Simulation summary

At the r²SCAN, harmonic level, Ni5Ge3 in No. 15 shows an ω_max (r2SCAN) of 321 cm-1, a min. cell-doubling phonon freq. (r2SCAN, imaginary as negative) of 52 cm-1, an ω_upper/ω_lower of the lowest phonon gap (r2SCAN, 1 if none) of 1, a r2SCAN rms vibrational amplitude of Ge per Cartesian direction at 0 K of 0.0408 Å, a Ge phonon band center from r2SCAN of 174 cm-1 and an average force constant of the Ge atoms from the r2SCAN meta-GGA of 153 N/m.

At the r²SCAN+rVV10 shifted to the HSE06 gap level, C7H5N3OS in No. 14 shows a n (λ = 589 nm, E at 50° to a) of 1.56, a refractive index at 589 nm for light polarized along b of 2.00 and a n at 589 nm along the indicatrix axis 39° from the crystallographic c axis of 2.32.

At the r²SCAN+U shifted to the HSE06 gap level, Cr4WF12 in I4/mmm shows a calculated E_onset − Eg of 1.31 eV, a direct absorption edge (α = 10 μm⁻¹) of 4.32 eV, an α at 589 nm (direct transitions only) of 0.00 per μm and an ideal solar cell efficiency η (thickness L = 0.5 μm, direct absorption) of 0.4 %.

According to the study of a defect (r²SCAN+rVV10, along one configuration coordinate), Sb substituting for S in orthorhombic germanium monosulfide in No. 62 has a full width at half height of the defect luminescence band at room temperature of 0.25 eV and a total Huang-Rhys (HR) factor of the defect centre of 10.9.

According to DFT-r2SCAN, rocksalt terbium nitride (evaluated at temperature T = 300 K) has a lattice thermal conductivity of 17 W/m·K, a lattice thermal conductivity κl in the absence of isotopic disorder of 17 W/m·K, a κL at 100 nm grain size of 13 W/m·K, a phonon thermal diffusivity of 7.4 mm²/s, a constant-volume heat capacity of 2.36 MJ/(m³ K) and a heat-capacity-weighted mean anharmonic linewidth relative to frequency (%) of 1.9.

At the rVV10 level, C36H30Te6 in No. 2 (remark: doubtful) shows a conduction-band effective mass of 2.89 m0.

According to DFT-HSE06, corundum-type vanadium sesquioxide ([0001] axis strained by +2.4%, remaining dimensions unchanged) (remark: doubtful) has a calculated band gap Eg of 1.14 eV. Experimentally, unstrained V2O3 (phase not stated) has a band gap of 0.6 eV (approximate, insulating phase below about 150 K).

At the SevenNet-0 (machine-learned potential) level, TiPtGe in No. 187 shows a lowest zone-centre optic mode frequency (negative when imaginary) of 76.63 cm-1.

According to r²SCAN+rVV10, monoclinic lanthanum tantalate (001) covered by tetragonal titanium aluminide (101) (remark: this method failed a lab check: work of separation) has a work of interfacial separation of 1.21 J/m2.

At the DFT-r2SCAN level, Sr2LaAlO5 in Pbcm shows a theoretical density of 5.39 g/cm^3 and an atomisation energy per atom of 6.14 eV per atom.

At the r²SCAN + SOC level, tetradymite (Bi2Te2S) in No. 166 (remark: The undoped crystal's own electrons and holes change the coefficient by 10 μV/K or more up to 10¹⁸ per cm³ at 300 K, up to 10¹⁹ at 600 K and up to 10²⁰ at 900 K, and the second set's often at heavier doping and lower temperature too. Those values, of which some even have their sign reversed, hang on the gap, and on giving electrons and holes the same relaxation time. r2SCAN usually makes a gap too narrow. HSE06 gives these bands a gap of 0.18 eV) shows a σa/τ (undoped, 300 K) of 0.067 ×10¹⁸ per Ω m s, a σa/τ (undoped, 600 K) of 1.1 ×10¹⁸ per Ω m s, a σa/τ (undoped, 900 K) of 3.4 ×10¹⁸ per Ω m s, an undoped electrical conductivity over relaxation time along the c axis at room temperature of 0.012 ×10¹⁸ per Ω m s and an undoped electrical conductivity over relaxation time along the c axis at 900 K of 0.62 ×10¹⁸ per Ω m s.

According to DFT-r2SCAN, VMnB in P-62m has a heat of formation of -0.54 eV per atom.